Computed values

Tl2Sb (P-62m) / r2SCAN meta-GGA / density ρ 9.21 g cm⁻³ / ΔE vs. competing phases 38 meV per atom / E_coh 2.24 eV/atom / DOS(E_F) 0.31 per eV per atom
LiOH·H2O (C2/m) / r2SCAN meta-GGA / density ρ 1.55 g cm⁻³ / ΔE vs. competing phases -18 meV per atom / E_coh 3.74 eV/atom [experiment: density 1.51 g/cm³ (293 K)]
La4O4Se3 (Cm), NSP calculation / r2SCAN+rVV10 / density ρ 6.15 g cm⁻³ / E_coh 6.47 eV/atom [experiment: La4O4Se3 (Amm2): density 6.18 g/cm³ (X-ray density)]
Ta2V3B10 (P6/mmm) / DFT (PBE) / density ρ 8.20 g cm⁻³ / E_coh 7.03 eV/atom / DOS(E_F) 0.39 per eV per atom
Sr2BiFeO6 (R3) / r2SCAN+U / density ρ 6.44 g cm⁻³ / ΔE vs. competing phases 136 meV per atom
copper monoselenide (CuSe) (Pa-3) / r2SCAN+rVV10 / density ρ 6.50 g cm⁻³ / E_coh 3.52 eV/atom [experiment: CuSe (P63/mmc): cohesive energy 603 kJ/mol, or 3.12 eV per atom (heats of formation); CuSe (klockmannite (α), P63/mmc): density 5.99 g/cm³]
AuBrF (Ibam) / r2SCAN+rVV10 / density ρ 7.64 g cm⁻³ / E_coh 2.64 eV/atom
NaCa2N6 (Immm) / r2SCAN meta-GGA / density ρ 2.68 g cm⁻³ / ΔE vs. competing phases 24 meV per atom / E_coh 4.22 eV/atom / DOS(E_F) 0.34 per eV per atom
La4As3 (I-43d) / r2SCAN meta-GGA / density ρ 6.60 g cm⁻³ / ΔE vs. competing phases 40 meV per atom / E_coh 5.01 eV/atom / DOS(E_F) 1.10 per eV per atom
BeAs2 (I41/amd) / r2SCAN meta-GGA / density ρ 4.67 g cm⁻³ / DOS(E_F) 0.01 per eV per atom
PaAu2Al2 (I4/mmm) / DFT (PBEsol) / density ρ 11.72 g cm⁻³ / DOS(E_F) 0.61 per eV per atom
Ag2BaS2 (P-3m1) / r2SCAN+rVV10 / density ρ 5.86 g cm⁻³ / ΔE vs. competing phases 10 meV per atom / E_coh 4.00 eV/atom
NaAgHfF6 (P-6) / r2SCAN meta-GGA / density ρ 6.63 g cm⁻³ / E_coh 4.94 eV/atom
HgPtCl6 (R3) / r2SCAN+rVV10 / density ρ 5.05 g cm⁻³ / E_coh 2.61 eV/atom
lithium thioantimonate (Li3SbS4) (Pmn21) / DFT (PBE) / density ρ 2.51 g cm⁻³ / ΔE vs. competing phases -11 meV per atom / E_coh 3.33 eV/atom
NaLi2Zn3P3 (R3m) / r2SCAN meta-GGA / density ρ 3.45 g cm⁻³ / ΔE vs. competing phases 78 meV per atom / E_coh 2.63 eV/atom
FeV2O5 (P1) / r2SCAN+U / density ρ 4.87 g cm⁻³
CuZnP (F-43m) / DFT (PBEsol) / density ρ 6.063 g cm⁻³ / mean nearest-neighbor separation 2.423 angstrom / cell parameter a 5.595 angstrom / mean distance d_avg of the 4 nearest atoms from the Cu site 2.423 angstrom
CrNbF6 (I4/m) / r2SCAN+U / density ρ 3.29 g cm⁻³ / ΔE vs. competing phases 36 meV per atom
InGa5 (I-4m2) / r2SCAN meta-GGA / density ρ 6.47 g cm⁻³ / E_coh 2.65 eV/atom / DOS(E_F) 0.353 per eV per atom
Hf2Ni2AlSb (R3m) / r2SCAN meta-GGA / density ρ 9.66 g cm⁻³ / E_coh 5.40 eV/atom
LaPd2O4 (I41/a) / r2SCAN meta-GGA / density ρ 7.60 g cm⁻³ / ΔE vs. competing phases -33 meV per atom / E_coh 5.12 eV/atom / DOS(E_F) 0.54 per eV per atom
Sr2NiN2 (I4/mmm) / r2SCAN meta-GGA / density ρ 4.79 g cm⁻³ / ΔE vs. competing phases -74 meV per atom / E_coh 4.29 eV/atom
La7Lu (Fm-3m) / r2SCAN+rVV10 / density ρ 6.81 g cm⁻³ / E_coh 4.26 eV/atom / DOS(E_F) 1.40 per eV per atom
WRh6Pt2Zn (C2/m) / r2SCAN meta-GGA / density ρ 14.71 g cm⁻³ / E_coh 5.56 eV/atom / DOS(E_F) 0.83 per eV per atom
RbAg2NbS4 (Pma2) / r2SCAN+rVV10 / density ρ 3.72 g cm⁻³ / ΔE vs. competing phases 22 meV per atom / E_coh 4.13 eV/atom
ordered CuGaTe1.5S0.5 (C2) / r2SCAN+rVV10 / density ρ 5.76 g cm⁻³ / ΔE vs. competing phases 29 meV per atom / E_coh 3.50 eV/atom
V2As (Pmmn), NSP calculation / r2SCAN meta-GGA / density ρ 7.08 g cm⁻³ / E_coh 4.59 eV/atom / DOS(E_F) 0.945 per eV per atom [experiment: V2As (phase not stated): density 6.39 g/cm³]
Th2Si(P2O7)3 (P21) / r2SCAN meta-GGA / density ρ 4.08 g cm⁻³ / ΔE vs. competing phases 27 meV per atom / E_coh 6.02 eV/atom
aluminum monotelluride (AlTe) (P63/mmc) / vdW-DF3-opt2 / density ρ 4.13 g cm⁻³ / ΔE vs. competing phases -11 meV per atom
ReTe2Cl12 (P-1) / r2SCAN+rVV10 / density ρ 3.56 g cm⁻³ / ΔE vs. competing phases -16 meV per atom / E_coh 2.77 eV/atom
TaPdSi (Pnma) / r2SCAN meta-GGA / density ρ 11.70 g cm⁻³ / ΔE vs. competing phases 35 meV per atom / E_coh 6.20 eV/atom / DOS(E_F) 0.52 per eV per atom